Simulation summary

* PdNb$_2$Se$_6$ in #12: r²SCAN+rVV10 share of Se p in the states at the Fermi level 25 %
* CsYCuSe$_3$ in #63: r²SCAN+rVV10 share of Se p in the states at the Fermi level 69 %